Simulation summary

With r²SCAN, we obtain for FeWN₂ (#194) a unit cell volume of 78.32 Å³ and a number of formula units Z of 2. With HSE, we obtain for BaSrS₂O₈ (#148) a unit cell volume (hexagonal axes) of 535.7 Å³ and a number of formula units Z of 3.